Calculated properties

| Formula | Space group | System | Functional | Result |
|---|---|---|---|---|
| Ni₄PdCo | P4mm | - | PBEsol+DMFT | electronic heat capacity coefficient γ 151.08 mJ/(mol K²) |
| V₁₀BaO₁₅ | Cmce | - | r2SCAN+U | isochoric heat capacity (50 K) 42 J/(mol K); isochoric heat capacity (100 K) 153 J/(mol K); isochoric heat capacity (200 K) 372 J/(mol K); isochoric heat capacity (298 K) 489 J/(mol K); isochoric heat capacity (600 K) 601 J/(mol K); isochoric heat capacity (1000 K) 632 J/(mol K) |
| ZnPtLa | Pnma | - | r2SCAN | energy above hull 0.0 meV/atom; cohesive energy 4.67 eV/atom; states at Fermi level 0.67 per eV per atom; unenhanced Sommerfeld coefficient 4.71 mJ/(mol K²); density 10.31 g/cm³; formation energy with spin-orbit coupling -0.956 eV/atom |
| Ni₃CoCa₂ | C2/m | +1.2% uniaxial strain along [010] | PBEsol+DMFT | electronic heat capacity coefficient γ 23.244 mJ/(mol K²) |
| TaTi₂ | P-1 | - | r2SCAN | energy above hull 71 meV/atom; cohesive energy 5.71 eV/atom; states at Fermi level 1.21 per eV per atom; unenhanced Sommerfeld coefficient 8.55 mJ/(mol K²); density 8.70 g/cm³; formation energy with spin-orbit coupling 0.064 eV/atom |
| Ir₃Ru₂Gd₂B₄ | Fmmm | - | r2SCAN | energy above hull 0.0 meV/atom; cohesive energy 6.81 eV/atom; states at Fermi level 0.47 per eV per atom; unenhanced Sommerfeld coefficient 12.1 mJ/(mol K²); density 12.39 g/cm³; formation energy with spin-orbit coupling -0.732 eV/atom |
| Au₂La₆ON | P2₁/c | - | r2SCAN+rVV10 | energy above hull 11 meV/atom; cohesive energy 5.40 eV/atom; states at Fermi level 0.62 per eV per atom; unenhanced Sommerfeld coefficient 14.6 mJ/(mol K²); density 8.27 g/cm³; formation energy with spin-orbit coupling -1.350 eV/atom |
| Sn₃Ga₄AgBa₂ | P-4m2 | - | r2SCAN | energy above hull 64 meV/atom; cohesive energy 3.22 eV/atom; states at Fermi level 0.43 per eV per atom; unenhanced Sommerfeld coefficient 10.2 mJ/(mol K²); density 6.46 g/cm³; formation energy with spin-orbit coupling -0.412 eV/atom |
| MnNiAs4 | P2/m | - | r2SCAN | energy above hull 27 meV/atom; cohesive energy 3.49 eV/atom; states at Fermi level 0.37 per eV per atom; unenhanced Sommerfeld coefficient 5.28 mJ/(mol K²); density 6.65 g/cm³ |
| Ag₂Ca₄Sr | P2₁/m | - | r2SCAN | energy above hull 41 meV/atom; cohesive energy 2.42 eV/atom; states at Fermi level 0.83 per eV per atom; unenhanced Sommerfeld coefficient 13.65 mJ/(mol K²); density 3.19 g/cm³ |
| CsCl-type RhY | - | - | r2SCAN, harmonic | ratio of the lowest phonon gap's upper edge to its lower (1 if there is no gap) by r2SCAN 1; zero-point energy by r2SCAN 23.8 meV per atom; vibrational entropy at 298 K by r2SCAN 77.6 J/(mol K) |
| MoV₂CrN₄ | P-3m1 | P-3m1 order with 18% unlike pairs | PBEsol+DMFT | electronic heat capacity coefficient γ 9.912 mJ/(mol K²) |